compound, space group, system, theory, theoretical energy gap E_g of the oxygen-filled host [eV]
Hf4C3, #12, element: O, r2SCAN+rVV10, 0.00